| formula | symmetry | theory | distance to the convex hull [meV/atom] | atomisation energy per atom [eV/atom] | D(E_F) [per eV per atom] | bare Sommerfeld coefficient [mJ/(mol K²)] | ρ [g/cm^3] |
|---|---|---|---|---|---|---|---|
| Y2MnPd9 | P4/mmm | DFT-r2SCAN | 20 | 4.72 | 0.66 | 18.6 | 10.03 |